Computed values

DFT-r2SCAN run on tetragonal Y2Ir3CuSi4 in P-4m2 finished: reflectance (450 nm) = 40 %, reflectance (550 nm) = 52 %, reflectance (633 nm) = 62 %, reflectance (650 nm) = 65 %
DFT-r2SCAN run on orthorhombic Sr3Mg4In4 in Immm finished: reflectance (450 nm) = 65 %, reflectance (550 nm) = 66 %, reflectance (633 nm) = 59 %, reflectance (650 nm) = 58 %